Simulation summary

Crystal  Symmetry  Functional  γ [mJ/(mol K²)]
Be4BC  P4/mmm  PBEsol with the coupling to phonons  2.83